First-principles data

Formula; Symmetry; System; Method; WGP ER (λ = 237 nm) [dB]; Transmittance of the wire-grid polariser at a wavelength of 237 nm [%]
Ca2LaBiTe2; P-3m1; gap: HSE06, wavelength: 237, period: 100, width: 30, height: 150; Meep, on r²SCAN with the gap of HSE06; 33.9; 41